Calculated properties

Q: What does DFT-r2SCAN give for YZn$_4$ [I4/mmm]?
A: The lightness in the CIE L*a*b* color space is 76, the CIELAB red-green coordinate a* is 12, the CIELAB b* is 8 and the colour coordinate C* (CIELAB) is 15.

Q: What does DFT-r2SCAN give for C14 Laves phase ScRe$_2$?
A: The lightness in the CIE L*a*b* color space is 83, the CIELAB red-green coordinate a* is -1, the CIELAB b* is 7 and the colour coordinate C* (CIELAB) is 7.

Q: What does DFT-r2SCAN give for Ba2Mg12Ag5 [R-3m]?
A: The lightness in the CIE L*a*b* color space is 88, the CIELAB red-green coordinate a* is -1, the CIELAB b* is 3 and the colour coordinate C* (CIELAB) is 3.

Task: estimate the DFT-r2SCAN result for Y3Pt4Ga2 [C2/m].
Answer: lightness in the CIE L*a*b* color space 75, CIELAB red-green coordinate a* 4, CIELAB b* 4 and colour coordinate C* (CIELAB) 6

Q: What does DFT-r2SCAN give for La4RuCu3 [P4/mmm]?
A: The lightness in the CIE L*a*b* color space is 78, the CIELAB red-green coordinate a* is -3, the CIELAB b* is 4 and the colour coordinate C* (CIELAB) is 4.

Q: What does DFT-r2SCAN give for Ti$_2$Pd$_4$Zn$_3$ [C2/m]?
A: The lightness in the CIE L*a*b* color space is 78, the CIELAB red-green coordinate a* is 1, the CIELAB b* is 2 and the colour coordinate C* (CIELAB) is 2.

Task: estimate the DFT-r2SCAN result for Ba$_2$MgAu [P4/mmm].
Answer: lightness in the CIE L*a*b* color space 76, CIELAB red-green coordinate a* -11, CIELAB b* 0.00 and colour coordinate C* (CIELAB) 11

Task: estimate the DFT-r2SCAN result for NbW$_2$ [Fmmm].
Answer: lightness in the CIE L*a*b* color space 80, CIELAB red-green coordinate a* 2, CIELAB b* 3 and colour coordinate C* (CIELAB) 3

Q: What does DFT-r2SCAN give for CrAl [P4/nmm]?
A: The lightness in the CIE L*a*b* color space is 77, the CIELAB red-green coordinate a* is 0.00, the CIELAB b* is -2 and the colour coordinate C* (CIELAB) is 3.

Q: What does DFT-r2SCAN give for Mg$_2$Ag$_8$Au [C2/m]?
A: The lightness in the CIE L*a*b* color space is 95, the CIELAB red-green coordinate a* is -4, the CIELAB b* is 18 and the colour coordinate C* (CIELAB) is 19.

Task: estimate the DFT-r2SCAN result for TaCoGa$_2$ [P4/mmm].
Answer: lightness in the CIE L*a*b* color space 77, CIELAB red-green coordinate a* 1, CIELAB b* 4 and colour coordinate C* (CIELAB) 4

Task: estimate the DFT-r2SCAN result for Ta$_4$Ru$_5$Sn [P4/mmm].
Answer: lightness in the CIE L*a*b* color space 77, CIELAB red-green coordinate a* -2, CIELAB b* -3 and colour coordinate C* (CIELAB) 3

Task: estimate the DFT-r2SCAN result for Mo$_4$Mn$_3$ [P6/mmm].
Answer: lightness in the CIE L*a*b* color space 82, CIELAB red-green coordinate a* 1, CIELAB b* 3 and colour coordinate C* (CIELAB) 3

Q: What does DFT-r2SCAN give for Sc$_2$AlGe$_2$ [Immm]?
A: The lightness in the CIE L*a*b* color space is 77, the CIELAB red-green coordinate a* is 1, the CIELAB b* is 4 and the colour coordinate C* (CIELAB) is 4.

Q: What does DFT-r2SCAN give for Ti$_6$RhTe$_2$ [P$\bar{6}$2m]?
A: The lightness in the CIE L*a*b* color space is 78, the CIELAB red-green coordinate a* is 5, the CIELAB b* is 2 and the colour coordinate C* (CIELAB) is 5.

Task: estimate the DFT-r2SCAN result for GaNbS$_2$ [P$\bar{6}$m2].
Answer: lightness in the CIE L*a*b* color space 74, CIELAB red-green coordinate a* -3, CIELAB b* 1 and colour coordinate C* (CIELAB) 3

Task: estimate the DFT-r2SCAN result for HfZrO [P2$_1$/c].
Answer: lightness in the CIE L*a*b* color space 72, CIELAB red-green coordinate a* 2, CIELAB b* 3 and colour coordinate C* (CIELAB) 3

Q: What does DFT-r2SCAN give for TiNb$_5$C$_5$ [C2/m]?
A: The lightness in the CIE L*a*b* color space is 77, the CIELAB red-green coordinate a* is -2, the CIELAB b* is 5 and the colour coordinate C* (CIELAB) is 5.

Q: What does DFT-r2SCAN give for YPd$_9$Zn$_2$ [P4/mmm]?
A: The lightness in the CIE L*a*b* color space is 79, the CIELAB red-green coordinate a* is -2, the CIELAB b* is -6 and the colour coordinate C* (CIELAB) is 6.

Q: What does DFT-r2SCAN give for MnP-type molybdenum monoarsenide?
A: The lightness in the CIE L*a*b* color space is 73, the CIELAB red-green coordinate a* is 5, the CIELAB b* is -3 and the colour coordinate C* (CIELAB) is 6.

Task: estimate the DFT-r2SCAN result for Cu$_2$Au [I4/mmm].
Answer: lightness in the CIE L*a*b* color space 86, CIELAB red-green coordinate a* 2, CIELAB b* 9 and colour coordinate C* (CIELAB) 9

Q: What does DFT-r2SCAN give for La2Pd5Zn3 [Ibam]?
A: The lightness in the CIE L*a*b* color space is 76, the CIELAB red-green coordinate a* is 2, the CIELAB b* is 2 and the colour coordinate C* (CIELAB) is 3.

Q: What does DFT-r2SCAN give for Pd$_5$AgAu$_6$ [Cmmm]?
A: The lightness in the CIE L*a*b* color space is 80, the CIELAB red-green coordinate a* is 1, the CIELAB b* is 5 and the colour coordinate C* (CIELAB) is 5.

Q: What does DFT-r2SCAN give for SrCu$_2$Au$_3$ [P6/mmm]?
A: The lightness in the CIE L*a*b* color space is 80, the CIELAB red-green coordinate a* is 5, the CIELAB b* is 6 and the colour coordinate C* (CIELAB) is 8.